Computed values

* LaCo5Si3 (Cmcm): r2SCAN meta-GGA volume of the unit cell (36 atoms) 505.8 Å³
* rhombohedral BiFeO3: LAK volume of the unit cell (hexagonal axes) 391.8 Å³, number of formula units Z 6
* Ti2CoAl3 (R-3m): HSE06 hybrid DFT volume of the unit cell (hexagonal axes, Z = 3) 260.5 Å³, volume per atom 14.47 Å³
* Hf3Sb (P63/mmc): DFT (PBE) volume of the unit cell (8 atoms) 173.1 Å³
* ordered Cd0.5Hg0.5Te (I-42d): Stillinger-Weber (force field) volume of the unit cell 541.5 Å³, number of atoms in the cell 16, volume per atom 33.84 Å³
* WMnZn (Ama2): RPBE volume of the unit cell 325.3 Å³, number of atoms in the cell 24
* Ti3Cu2In3 (P-62m): HSE06 hybrid DFT volume of the unit cell 138.6 Å³, number of atoms in the cell 8, volume per atom 17.33 Å³
* 1T-PtS2: r²SCAN+rVV10 volume of the unit cell (Z = 1) 56.04 Å³
* Hf3Ti6CN2 (C2/m): DFT (PBEsol) volume of the unit cell 352.6 Å³, number of formula units Z 2
* FeCr3O8 (Cmmm): r2SCAN meta-GGA volume of the unit cell 222.5 Å³, number of atoms in the cell 24
* AgCdSbS4 (I-4): HSE06 hybrid DFT volume of the unit cell 383.8 Å³, number of formula units Z 2
* Sc3CF3 (R-3): r²SCAN+D3(BJ) volume of the unit cell (hexagonal axes, Z = 6) 549.8 Å³